Within r2SCAN+D3(BJ), Ti3ZrS8 [R-3m, rhombohedral] (remark: doubtful) is found to have a lattice constant c of 17.69 Å. Within DFT-PBEsol, ZnCN2 [R-3m] (-2.4% biaxial strain in the (11-20) plane) is found to have a lattice constant c of 13.66 Å, a ρ of 4.268 g/cm^3, an average nearest-neighbor distance of 1.445 Å, a minimum distance from C to its nearest neighbors of 1.229 Å, a first-shell C bond distance (max.) of 1.229 Å and an out-of-plane strain normal to (11-20) of 2.728 %. MgInAlTe4 [I-4, tetragonal] (-1% uniaxial strain along [100]) was studied in DFT-r2SCAN, where its lattice constant c equals 12.38 Å, its ρ equals 4.694 g/cm^3, its average nearest-neighbor distance equals 2.687 Å, its minimum distance from Te to its nearest neighbors equals 2.635 Å, its first-shell Te bond distance (max.) equals 2.817 Å and its mean ε_trans equals 0.336 %. Within DFT-r2SCAN, KMnBr6 [R-3, rhombohedral] (remark: doubtful) is found to have a lattice constant c of 18.44 Å. Within DFT-r2SCAN, CaAu2GaAl [I-4m2, tetragonal] (remark: doubtful: two programs disagree under PBEsol) is found to have a lattice constant c of 11.64 Å.